compound & space group & method & result \\
\hline
Na5CoF8 & R-3m & PBE+U & conventional cell volume (hexagonal axes, 42 atoms) 619.5 Å³ \\
MnGeSi$_{2}$N$_{5}$ & P2$_{1}$/m & r2SCAN meta-GGA & conventional cell volume 201.4 Å³; number of formula units Z 2 \\
GdNi$_{2}$Al$_{5}$ & Immm & MACE-MPA-0 (machine-learned potential) & conventional cell volume (16 atoms) 264.4 Å³ \\
L10 PtPd & P4/mmm & rev-vdW-DF2 & unit cell volume (2 atoms) 30.46 Å³; volume per atom 15.23 Å³ \\